DFT results

Cu2Si (Immm); r2SCAN; plasma frequency ωp 7.33 eV; rms Fermi velocity ⟨v_F²⟩^(1/2) 9.75 ×10⁵ m/s; ρ·λ 9.25 ×10⁻¹⁶ Ω m²; minimum plasma frequency 5.67 eV; ωp,max 8.33 eV; best-axis ρλ 7.16 ×10⁻¹⁶ Ω m²